At the r2SCAN+rVV10 level, C11H14N2O5 [P-1] shows a mean Bader effective charge QB of C of 0.32 e, a mean Bader effective charge QB of H of 0.11 e, a mean Bader effective charge QB of O of -0.89 e and a mean Bader effective charge QB of N of -0.34 e.
At the r2SCAN meta-GGA level, Zn2Ni3Mn [P4/mmm] shows a mean Bader effective charge QB of Mn of 0.61 e, a mean Bader effective charge QB of Ni of -0.35 e and a mean Bader effective charge QB of Zn of 0.22 e.